DFT results

1. TlOs(SO4)2 (C2/m): r²SCAN n(S 3p) per atom summed over filled states 1.2, S 3p-band center vs. VBM (occupied states) -8.92 eV, n(O 2p) per atom summed over filled states 4.6, O 2p-band center vs. VBM (occupied states) -5.62 eV
2. monoclinic CaCu3P2 (C2/m): r²SCAN n(Cu 3d) per atom summed over filled states 9.7, centre of gravity of the occupied Cu 3d states with respect to the Fermi energy -3.64 eV, n(P 3p) per atom summed over filled states 4.4, centre of gravity of the occupied P 3p states with respect to the Fermi energy -4.35 eV
3. rhombohedral Tl2Sr(SeO4)2 (R-3m): r²SCAN n(Tl 6s) per atom summed over filled states 1.8, Tl 6s-band center vs. VBM (occupied states) -1.79 eV, n(Tl 6p) per atom summed over filled states 0.5, Tl 6p-band center vs. VBM (occupied states) -2.90 eV, n(Se 4p) per atom summed over filled states 1.4, Se 4p-band center vs. VBM (occupied states) -5.18 eV
4. monoclinic CoMn2SiO4 (Cm): r2SCAN+U n(O 2p) per atom summed over filled states 5.2, O 2p-band center vs. VBM (occupied states) -5.95 eV
5. tetragonal Rb2KHg2F7 (I4/mmm): r²SCAN n(F 2p) per atom summed over filled states 5.8, F 2p-band center vs. VBM (occupied states) -2.74 eV
6. orthorhombic ordered Cs0.5K0.25Na0.25Sn (Cmcm): r²SCAN n(Cs 5p) per atom summed over filled states 6.0, Cs 5p-band center vs. VBM (occupied states) -9.92 eV, n(K 3p) per atom summed over filled states 6.0, K 3p-band center vs. VBM (occupied states) -15.55 eV, n(Sn 5s) per atom summed over filled states 1.6, Sn 5s-band center vs. VBM (occupied states) -6.18 eV
7. BaCaMg2Ge2 (P-3m1): r²SCAN n(Ba 5p) per atom summed over filled states 6.0, centre of gravity of the occupied Ba 5p states with respect to the Fermi energy -14.00 eV, n(Ge 4s) per atom summed over filled states 1.7, centre of gravity of the occupied Ge 4s states with respect to the Fermi energy -8.24 eV, n(Ge 4p) per atom summed over filled states 4.5, centre of gravity of the occupied Ge 4p states with respect to the Fermi energy -1.93 eV
8. Sm4GaSbS9 (Aea2): r²SCAN n(Sm 5d) per atom summed over filled states 1.8, n(Ga 4s) per atom summed over filled states 1.0, Ga 4s-band center vs. VBM (occupied states) -7.38 eV, n(Ga 4p) per atom summed over filled states 1.7, n(Sb 5s) per atom summed over filled states 1.8, Sb 5s-band center vs. VBM (occupied states) -8.00 eV